Simulation summary

Formula, Space group, Functional, Remark, E_pl of the lowest plasmon mode (best-conducting or average polarization) [eV]
monoclinic C4 Hf1 Ti5, C2/m, "r2SCAN, for the best-conducting or the mean polarisation", above a zero of ε1 at 0.95 eV that is too damped to count, 21.11
tetragonal Bi2 La2 O2 Sr1, I4/mmm, "r2SCAN, for the best-conducting or the mean polarisation", -, 2.25
Li6CaSn2Bi, Immm, "r2SCAN, for the best-conducting or the mean polarisation", -, 1.99